rVV10 run on lithium fluorosulfate [C2/m] finished: unit-cell volume (24 atoms) = 303.7 Å³
BEEF-vdW run on RbInS2 [C2/c] finished: unit-cell volume = 2027 Å³, number of formula units Z = 16, volume per atom = 31.67 Å³
r2SCAN run on La-Co-Ir-Pt compound La6CoIrPt2 [R3] finished: unit-cell volume (hexagonal axes, 30 atoms) = 915.0 Å³
r2SCAN run on Y5PtAg4 [P4/mmm] finished: unit-cell volume (Z = 1) = 232.6 Å³
r²SCAN+rVV10 run on gold tungsten selenide AuWSe3 [P-1] finished: unit-cell volume (40 atoms) = 916.4 Å³
r2SCAN run on MgNiBi2 [Cmcm] finished: unit-cell volume (16 atoms) = 374.4 Å³
r2SCAN run on KLi2SbS4 [I-42m] finished: unit-cell volume = 384.2 Å³, number of atoms in the cell = 16
SevenNet-0 (machine-learned potential) run on ZnAl2B6 [P63/mmc] finished: unit-cell volume (Z = 2) = 159.6 Å³, volume per atom = 8.867 Å³
LDA run on NaUO4 [R-3m] finished: unit-cell volume (hexagonal axes) = 227.3 Å³, number of formula units Z = 3
PET-OMAD-S (machine-learned potential) run on Rh-Cu-Al compound RhCuAl4 [P4/mmm] finished: unit-cell volume = 97.32 Å³, number of atoms in the cell = 6
SevenNet-0 (machine-learned potential) run on hafnium zirconium nitride HfZrN2 [P-3m1] finished: unit-cell volume = 95.92 Å³, number of formula units Z = 2
r2SCAN run on sodium gold antimonide Na2Au3Sb2 [R-3m] finished: unit-cell volume (hexagonal axes) = 597.9 Å³, number of formula units Z = 3
r²SCAN+U run on sodium cobalt oxide NaCo2O4 [Pmma] finished: unit-cell volume (14 atoms) = 149.8 Å³
optB88-vdW run on Mg5Ni [P4/mmm] finished: unit-cell volume = 117.4 Å³, number of formula units Z = 1, volume per atom = 19.56 Å³
HSE06+D3(BJ) run on Al2Se2S [Cm] finished: unit-cell volume (20 atoms) = 415.7 Å³, volume per atom = 20.79 Å³
r2SCAN run on thallium zinc oxide Tl2ZnO2 [Ibam] finished: unit-cell volume = 386.4 Å³, number of formula units Z = 4